Simulation summary

DFT (PBEsol) run on Cu2ZnGeS3Te in #8 finished: ΔH_f = -0.37 eV atom⁻¹
DFT (r2SCAN) run on YAgSnS3 in #62 finished: ΔH_f = -1.16 eV atom⁻¹
DFT (r2SCAN) run on Ga27As26N in F-43m finished: ΔH_f = -0.43 eV atom⁻¹
DFT (r2SCAN) run on cadmium diphosphate in #2 finished: ΔH_f = -2.13 eV atom⁻¹
r2SCAN+rVV10 run on BaCaGeSe4 in #11 finished: ΔH_f = -1.51 eV atom⁻¹
DFT (PBEsol) run on CdSc2S4 in #227 finished: ΔH_f = -1.60 eV atom⁻¹
r2SCAN+rVV10 run on ordered In0.5Al0.5N in #33 finished: ΔH_f = -0.90 eV atom⁻¹
DFT (r2SCAN) run on Cs3AcF7 in #8 finished: ΔH_f = -3.18 eV atom⁻¹
r2SCAN+rVV10 run on TlAgI2 in #140 finished: ΔH_f = -0.51 eV atom⁻¹
DFT (r2SCAN) run on CdPbSSe in R3m finished: ΔH_f = -0.60 eV atom⁻¹
DFT (PBEsol) run on KNaBaSn in #216 finished: ΔH_f = -0.32 eV atom⁻¹
hybrid DFT (HSE06) run on ReRu3 in #194 finished: ΔH_f = -0.14 eV atom⁻¹